First-principles data

## ZnCu4NiSe8 (space group R3m, no. 160)
PET-OMat-S (machine-learned potential) results
unit-cell volume (hexagonal axes, 42 atoms): 822.5 Å³
volume per atom: 19.58 Å³

## Al2Te5 (space group Cmc21, no. 36)
rVV10 results
cell volume: 941.7 Å³
number of formula units Z: 4

## Pb2Ca2Sb2Se (space group I4/mmm, no. 139)
SevenNet-0 (machine-learned potential) results
remark: doubtful: it relaxed to a cell whose proportions differ from the given one's by over 8%
conventional cell volume (14 atoms): 488.0 Å³
volume per atom: 34.86 Å³

## Ga7AlP4As4 (space group R3m, no. 160)
SevenNet-l3i5 (machine-learned potential) results
cell volume V (hexagonal axes): 1063 Å³
number of formula units Z: 3

## Zr6CuP2 (space group P-62m, no. 189)
TM results
unit cell volume (9 atoms): 167.2 Å³

## IrTeF (space group P3m1, no. 156)
r2SCAN+rVV10 results
volume of the conventional unit cell: 55.63 Å³
number of atoms in the cell: 3

## CaSbO3 (space group R-3)
DFT (LDA) results
unit cell volume (hexagonal axes): 399.5 Å³
number of formula units Z: 6

## ThZr2W3Re3 (space group P-3m1)
DFT (r2SCAN) results
unit cell volume (Z = 2): 337.9 Å³